DFT results

We ran r2SCAN + spin-orbit coupling on Mn$_{2}$CoInC in P4/mmm, tetragonal and found that its spin magnetisation is 1.41 T.
We ran r2SCAN + spin-orbit coupling on CrNiRuAl in F-43m and found that its spin magnetisation is 0.69 T.
When Pd$_{3}$PtAg in C2/m, monoclinic is calculated with r2SCAN + spin-orbit coupling, the spin magnetisation is 0.17 T.
We ran r2SCAN + spin-orbit coupling on La$_{2}$CoIn in P4/mmm, tetragonal and found that its spin magnetisation is 0.09 T.
When V$_{5}$Cr$_{4}$Fe in P4/mmm, tetragonal is calculated with r2SCAN + spin-orbit coupling, the spin magnetisation is 0.23 T.
When Cr2Se3 in P-31c is calculated with r2SCAN + spin-orbit coupling, the spin magnetisation is 0.68 T.
We ran r2SCAN + spin-orbit coupling on Sc$_{2}$NbFe$_{9}$ in R$\bar{3}$m, rhombohedral and found that its spin magnetisation is 1.26 T.
We ran r2SCAN + spin-orbit coupling on CrZn$_{5}$ in P$\bar{6}$2m, hexagonal and found that its spin magnetisation is 0.56 T.
We ran r2SCAN + spin-orbit coupling on Y5Zr4Co4 in I4/m and found that its spin magnetisation is 0.13 T.
We ran r2SCAN + spin-orbit coupling on Y2MnPt9 in P4/mmm and found that its spin magnetisation is 0.28 T.
We ran r2SCAN + spin-orbit coupling on orthorhombic MnNiGe and found that its spin magnetisation is 0.97 T.
When VNi$_{2}$Ru in P4/mmm, tetragonal is calculated with r2SCAN + spin-orbit coupling, the spin magnetisation is 0.18 T.
We ran r2SCAN + spin-orbit coupling on CrMnFe$_{2}$N in P4/mmm, tetragonal and found that its spin magnetisation is 1.09 T.
We ran r2SCAN + spin-orbit coupling on Co23B6 in Fm-3m and found that its spin magnetisation is 1.48 T.
When V$_{2}$Ni$_{3}$Si in P6$_{3}$/mmc, hexagonal is calculated with r2SCAN + spin-orbit coupling, the spin magnetisation is 0.64 T.
When Rb$_{3}$V$_{2}$Br$_{9}$ in P6$_{3}$/mmc, hexagonal is calculated with r2SCAN + spin-orbit coupling, the spin magnetisation is 0.11 T.